First-principles data

HfZr2N (Cmc21) was studied in r2SCAN meta-GGA, where its volume of the unit cell (Z = 4) equals 286.4 Å³. Within SevenNet-0 (machine-learned potential), AuTaCl6 (R-3) is found to have a volume of the unit cell (hexagonal axes, 24 atoms) of 659.6 Å³ and a volume per atom of 27.48 Å³. Within r2SCAN meta-GGA, Na6S2Se (I4/mmm, no. 139) is found to have a volume of the unit cell (18 atoms) of 429.6 Å³ and a volume per atom of 23.87 Å³. Within PET-OMat-S (machine-learned potential), AlGaIn2Sb2As2 (Pmm2, no. 25) is found to have a volume of the unit cell of 238.2 Å³ and a number of formula units Z of 1. Within DFT (PBEsol), intermetallic MgCoZn12 (C2/m, no. 12) is found to have a volume of the unit cell of 393.7 Å³ and a number of formula units Z of 2. Within r2SCAN meta-GGA, intermetallic Ba8In2Sn (Immm, no. 71) is found to have a volume of the unit cell (22 atoms) of 977.7 Å³. Within r2SCAN+rVV10, intermetallic WIr2Cu (I4/mmm, no. 139) is found to have a volume of the unit cell of 110.8 Å³, a number of formula units Z of 2 and a volume per atom of 13.85 Å³. Within HSEsol, Cu2CaSiO4 (I-42m, no. 121) is found to have a volume of the unit cell (16 atoms) of 185.0 Å³. strontium magnesium silicide (SrMgSi) (Pnma, no. 62) was studied in DFT-LDA, where its volume of the unit cell (12 atoms) equals 286.2 Å³. silver zinc indium selenide (AgZnInSe3) (P1, no. 1) was studied in r2SCAN meta-GGA, where its volume of the unit cell (Z = 1) equals 157.1 Å³. beryllium copper lead selenide (BeCu2PbSe4) (Ama2, no. 40) was studied in DFT (PBEsol), where its volume of the unit cell (Z = 4) equals 705.6 Å³ and its volume per atom equals 22.05 Å³. Within MACE-MPA-0 (machine-learned potential), magnesium mercury oxide (MgHgO2) (P3m1, no. 156) is found to have a volume of the unit cell of 60.19 Å³ and a number of formula units Z of 1. Within DFT (PBEsol), intermetallic VRuCu2 (P4/mmm, no. 123) is found to have a volume of the unit cell of 48.85 Å³ and a number of formula units Z of 1. Within r2SCAN meta-GGA, cesium rhodium silver hydride (Cs2RhAgH6) (P-3m1, no. 164) is found to have a volume of the unit cell of 180.5 Å³ and a number of formula units Z of 1. sodium lithium thallium telluride (NaLi2TlTe3) (P4/mmm, no. 123) was studied in MACE-MPA-0 (machine-learned potential), where its volume of the unit cell equals 234.4 Å³ and its number of formula units Z equals 1. Within SevenNet-0 (machine-learned potential), intermetallic RuAl2 (I4/mmm, no. 139) is found to have a volume of the unit cell of 84.50 Å³ and a number of atoms in the cell of 6. RbO2Cl (Cmcm, no. 63) was studied in PET-MAD-S 1.6 (machine-learned potential), where its volume of the unit cell (Z = 4) equals 316.1 Å³ and its volume per atom equals 19.76 Å³. MoTe (P213) was studied in r2SCANh, where its volume of the unit cell equals 159.4 Å³ and its number of formula units Z equals 4. intermetallic Ti5GaSn2 (I4/mcm, no. 140) was studied in r2SCAN meta-GGA, where its volume of the unit cell (Z = 4) equals 572.2 Å³. CdGe2SnTe5 (P3m1, no. 156) was studied in rev-vdW-DF2, where its volume of the unit cell equals 258.4 Å³, its number of atoms in the cell equals 9 and its volume per atom equals 28.71 Å³. Cu2ZrTe3 (C2/m) was studied in HSE06 hybrid DFT, where its volume of the unit cell (Z = 4) equals 613.3 Å³. Lu4O4SeS (C2/c, no. 15) was studied in DFT (PBE), where its volume of the unit cell (40 atoms) equals 644.8 Å³. Within DFT (PBEsol), magnesium niobium antimonide (MgNbSb) (P4/nmm, no. 129) is found to have a volume of the unit cell of 125.8 Å³ and a number of formula units Z of 2. molybdenum dinitride (MoN2) (P63/mmc, no. 194) was studied in r2SCAN meta-GGA, where its volume of the unit cell (6 atoms) equals 56.64 Å³. CrFeP2 (Pmc21) was studied in r2SCAN meta-GGA, where its volume of the unit cell equals 96.08 Å³ and its number of atoms in the cell equals 8. Within DFT (PBE), dicesium sulfide (Cs2S) (P42/mnm, no. 136) is found to have a volume of the unit cell (6 atoms) of 335.6 Å³ and a volume per atom of 55.94 Å³. Ga2GeO5 (Pbcm, no. 57) was studied in r2SCAN meta-GGA, where its volume of the unit cell equals 396.2 Å³ and its number of atoms in the cell equals 32. Ti3RuCd2 (P4/mmm) was studied in PET-OMat-S (machine-learned potential), where its volume of the unit cell equals 105.5 Å³ and its number of formula units Z equals 1. indium gold oxide (InAuO) (Cmme, no. 67) was studied in DFT-LDA, where its volume of the unit cell equals 226.5 Å³ and its number of formula units Z equals 4. Within DFT-LDA, CGe2Si5 (R3m, no. 160) is found to have a volume of the unit cell (hexagonal axes, 24 atoms) of 421.6 Å³. Al4PSb3 (Cm, no. 8) was studied in PET-OMat-S (machine-learned potential), where its volume of the unit cell equals 443.7 Å³, its number of formula units Z equals 2 and its volume per atom equals 27.73 Å³. Bi2AsSe2 (C2/m, no. 12) was studied in rev-vdW-DF2, where its volume of the unit cell (20 atoms) equals 556.6 Å³.